formula & space group & system & functional & remark & result \\
\hline
strontium yttrium oxide & Cmcm & Sr on the Y site (Sr$_\text{Y}$) & r²SCAN with HSE06 band edges & further charges may be stable & 300 K emission peak width (FWHM) for capture of a CBM electron by the 0 charge state 0.60 eV \\
zirconia & P4$_2$/nmc & interstitial Mo atom (Mo$_\text{i}$) & DFT-HSE06 & - & 300 K emission peak width (FWHM) for capture of a CBM electron by the +3 charge state 0.61 eV \\
MgZnSe$_2$ & R3m & native Se interstitial (Se$_\text{i}$) & r²SCAN+rVV10 with HSE06 band edges & - & 300 K emission peak width (FWHM) for capture of a CBM electron by the +1 charge state 0.32 eV \\
KAsF6 & R-3m & S on F's site & r²SCAN with HSE06 band edges & further charges may be stable & emission bandwidth at 300 K for hole capture by a center of charge -1 0.71 eV \\
CsSm(CO$_3$)$_2$ & C2/c & native Sm interstitial (Sm$_\text{i}$) & r²SCAN with HSE06 band edges & further charges may be stable & emission bandwidth at 300 K for hole capture by a center of charge +1 0.91 eV \\
hexagonal molybdenum ditelluride & - & Te-site vacancy (V$_\text{Te}$) & DD-RSH-CAM & - & 300 K emission peak width (FWHM) for capture of a CBM electron by the 0 charge state 0.20 eV \\
Y$_4$Zr$_3$O$_{12}$ & P-1 & Y on the Zr site (Y$_\text{Zr}$), Wyck. 2i, x/a = 0.15, y/b = 0.6, z/c = 0.33 & r²SCAN with HSE06 band edges & - & 300 K emission peak width (FWHM) for capture of a CBM electron by the 0 charge state 0.70 eV \\
hexagonal barium aluminate & P6$_3$ & Ti at the Al position (Ti$_\text{Al}$), on the 6c site with fractional coordinates (0.15, 0.33, 0.7) & r²SCAN with HSE06 band edges & - & emission bandwidth at 300 K for hole capture by a center of charge 0 0.85 eV \\